compound, symmetry, theory, result
Al1 Ba2 Zn3, Fmmm, r²SCAN, energy above hull 61 meV/atom; cohesive energy 2.21 eV/atom; states at Fermi level 0.82 per eV per atom; unenhanced Sommerfeld coefficient 11.58 mJ/(mol K²); density 4.69 g/cm³
Ga3 Sc1 Y1, Cmcm, r²SCAN, energy above hull 9 meV/atom; cohesive energy 4.06 eV/atom; states at Fermi level 0.44 per eV per atom; unenhanced Sommerfeld coefficient 5.25 mJ/(mol K²); density 5.54 g/cm³
Al2 Co2 Ir1 Mn2 Ni1, P-4m2, r²SCAN, energy above hull 17 meV/atom; cohesive energy 4.90 eV/atom; states at Fermi level 0.28 per eV per atom; unenhanced Sommerfeld coefficient 5.28 mJ/(mol K²); density 9.02 g/cm³; formation energy with spin-orbit coupling -0.536 eV/atom
Al16 Pt3 Sc4, P4/mmm, r²SCAN, energy above hull 68 meV/atom; cohesive energy 4.60 eV/atom; states at Fermi level 0.20 per eV per atom; unenhanced Sommerfeld coefficient 10.8 mJ/(mol K²); density 4.99 g/cm³; formation energy with spin-orbit coupling -0.661 eV/atom
Ga5 Sn1 Sr5, P-6m2, r²SCAN, energy above hull 55 meV/atom; cohesive energy 2.97 eV/atom; states at Fermi level 0.35 per eV per atom; unenhanced Sommerfeld coefficient 8.9 mJ/(mol K²); density 4.96 g/cm³; formation energy with spin-orbit coupling -0.570 eV/atom
La2Co2Ga2N, C2/m, r²SCAN, energy above hull 138 meV/atom; cohesive energy 4.62 eV/atom; states at Fermi level 0.34 per eV per atom; unenhanced Sommerfeld coefficient 5.60 mJ/(mol K²); density 7.04 g/cm³
Ga9 Hf2 Sc1, P4/mmm, r²SCAN, energy above hull 24 meV/atom; cohesive energy 3.95 eV/atom; states at Fermi level 0.29 per eV per atom; unenhanced Sommerfeld coefficient 8.0 mJ/(mol K²); density 8.49 g/cm³; formation energy with spin-orbit coupling -0.420 eV/atom
LaMgGe, P4/nmm, r²SCAN, energy above hull 1 meV/atom; cohesive energy 3.89 eV/atom; states at Fermi level 0.30 per eV per atom; unenhanced Sommerfeld coefficient 2.10 mJ/(mol K²); density 5.26 g/cm³
Mg2ZnSn, Fm-3m, r²SCAN, energy above hull 168 meV/atom; cohesive energy 2.08 eV/atom; states at Fermi level 0.25 per eV per atom; unenhanced Sommerfeld coefficient 2.36 mJ/(mol K²); density 4.65 g/cm³; formation energy with spin-orbit coupling -0.041 eV/atom
ScMgRh2Ga2, P-3m1, r²SCAN, energy above hull 61 meV/atom; cohesive energy 4.45 eV/atom; states at Fermi level 0.25 per eV per atom; unenhanced Sommerfeld coefficient 3.54 mJ/(mol K²); density 7.28 g/cm³
N1 Pd1 Y3, Cmcm, r²SCAN, energy above hull 77 meV/atom; cohesive energy 5.33 eV/atom; states at Fermi level 0.59 per eV per atom; unenhanced Sommerfeld coefficient 6.90 mJ/(mol K²); density 6.13 g/cm³
Al2 Au1 Ga1 Yb1, I4mm, r²SCAN, energy above hull 0.0 meV/atom; cohesive energy 3.75 eV/atom; states at Fermi level 0.50 per eV per atom; unenhanced Sommerfeld coefficient 5.95 mJ/(mol K²); density 8.51 g/cm³; formation energy with spin-orbit coupling -0.676 eV/atom
B1 Zr2, R-3m, r²SCAN, energy above hull 32 meV/atom; cohesive energy 6.36 eV/atom; states at Fermi level 0.53 per eV per atom; unenhanced Sommerfeld coefficient 3.78 mJ/(mol K²); density 6.28 g/cm³
LaNi6Ga4, P-6m2, r²SCAN, energy above hull 48 meV/atom; cohesive energy 4.33 eV/atom; states at Fermi level 0.62 per eV per atom; unenhanced Sommerfeld coefficient 16.2 mJ/(mol K²); density 8.27 g/cm³
Mg1 Ni4 Zr1, F-43m, r²SCAN, energy above hull 0.0 meV/atom; cohesive energy 4.72 eV/atom; states at Fermi level 0.49 per eV per atom; unenhanced Sommerfeld coefficient 6.90 mJ/(mol K²); density 7.39 g/cm³
As1 P2 Se3 Y6, C2/m, r²SCAN, energy above hull 0.0 meV/atom; cohesive energy 5.52 eV/atom; states at Fermi level 0.33 per eV per atom; unenhanced Sommerfeld coefficient 9.4 mJ/(mol K²); density 5.28 g/cm³
Al3 La4 Zn1, P4/mmm, r²SCAN, energy above hull 66 meV/atom; cohesive energy 3.86 eV/atom; states at Fermi level 0.70 per eV per atom; unenhanced Sommerfeld coefficient 13.20 mJ/(mol K²); density 5.31 g/cm³
Ca1 Mg1 Pt2, Pmmm, r²SCAN, energy above hull 93 meV/atom; cohesive energy 4.65 eV/atom; states at Fermi level 0.24 per eV per atom; unenhanced Sommerfeld coefficient 2.28 mJ/(mol K²); density 10.47 g/cm³; formation energy with spin-orbit coupling -0.812 eV/atom
Au1 La1 Si3, I4mm, r²SCAN, energy above hull 97 meV/atom; cohesive energy 4.77 eV/atom; states at Fermi level 0.29 per eV per atom; unenhanced Sommerfeld coefficient 3.40 mJ/(mol K²); density 7.27 g/cm³; formation energy with spin-orbit coupling -0.516 eV/atom
O6 Sr2 Y1 Zr1, P21/c, r²SCAN, energy above hull 108 meV/atom; cohesive energy 6.32 eV/atom; states at Fermi level 0.66 per eV per atom; unenhanced Sommerfeld coefficient 15.4 mJ/(mol K²); density 5.06 g/cm³
HgOsCl5, P-1, r²SCAN+rVV10, energy above hull 72 meV/atom; cohesive energy 2.92 eV/atom; states at Fermi level 0.24 per eV per atom; unenhanced Sommerfeld coefficient 3.85 mJ/(mol K²); density 5.32 g/cm³; formation energy with spin-orbit coupling -0.658 eV/atom
Cu1 In8 Sr2, P4/mmm, r²SCAN, energy above hull 79 meV/atom; cohesive energy 2.72 eV/atom; states at Fermi level 0.52 per eV per atom; unenhanced Sommerfeld coefficient 13.4 mJ/(mol K²); density 6.73 g/cm³
Al1 Ba2 Sn3, Cm, r²SCAN, energy above hull 37 meV/atom; cohesive energy 3.51 eV/atom; states at Fermi level 0.44 per eV per atom; unenhanced Sommerfeld coefficient 6.18 mJ/(mol K²); density 5.29 g/cm³; formation energy with spin-orbit coupling -0.605 eV/atom
B1 Ca2 N3 Yb1, P4/mmm, r²SCAN, energy above hull 17 meV/atom; cohesive energy 5.13 eV/atom; states at Fermi level 0.56 per eV per atom; unenhanced Sommerfeld coefficient 9.17 mJ/(mol K²); density 5.16 g/cm³; formation energy with spin-orbit coupling -1.317 eV/atom
Zr2Cu2Al, Cmmm, r²SCAN, energy above hull 33 meV/atom; cohesive energy 4.87 eV/atom; states at Fermi level 0.71 per eV per atom; unenhanced Sommerfeld coefficient 8.35 mJ/(mol K²); density 6.63 g/cm³
Nb6 Ta3 Ti1, P21/m, r²SCAN, energy above hull 24 meV/atom; cohesive energy 6.69 eV/atom; states at Fermi level 1.36 per eV per atom; unenhanced Sommerfeld coefficient 32.0 mJ/(mol K²); density 10.63 g/cm³; formation energy with spin-orbit coupling 0.018 eV/atom
YMg3In2, C2/m, r²SCAN, energy above hull 52 meV/atom; cohesive energy 2.63 eV/atom; states at Fermi level 0.32 per eV per atom; unenhanced Sommerfeld coefficient 4.56 mJ/(mol K²); density 4.51 g/cm³
Ge1 Mg1 Pd1 Rh1, F-43m, r²SCAN, energy above hull 104 meV/atom; cohesive energy 4.32 eV/atom; states at Fermi level 0.65 per eV per atom; unenhanced Sommerfeld coefficient 6.12 mJ/(mol K²); density 8.78 g/cm³
La5IrSi2, Pnma, r²SCAN, energy above hull 0.0 meV/atom; cohesive energy 5.26 eV/atom; states at Fermi level 0.65 per eV per atom; unenhanced Sommerfeld coefficient 12.32 mJ/(mol K²); density 6.75 g/cm³; formation energy with spin-orbit coupling -0.737 eV/atom
Ce2TaWN6, P21/c, r²SCAN, energy above hull 12 meV/atom; cohesive energy 6.63 eV/atom; states at Fermi level 0.37 per eV per atom; unenhanced Sommerfeld coefficient 8.8 mJ/(mol K²); density 9.76 g/cm³; formation energy with spin-orbit coupling -1.369 eV/atom
Co3 Sc2 Zn1, P63/mmc, r²SCAN, energy above hull 0.0 meV/atom; cohesive energy 4.26 eV/atom; states at Fermi level 0.55 per eV per atom; unenhanced Sommerfeld coefficient 7.74 mJ/(mol K²); density 6.38 g/cm³
Au1 Fe1 Ni1, Imm2, r²SCAN, energy above hull 84 meV/atom; cohesive energy 4.23 eV/atom; states at Fermi level 0.52 per eV per atom; unenhanced Sommerfeld coefficient 3.66 mJ/(mol K²); density 12.78 g/cm³; formation energy with spin-orbit coupling -0.002 eV/atom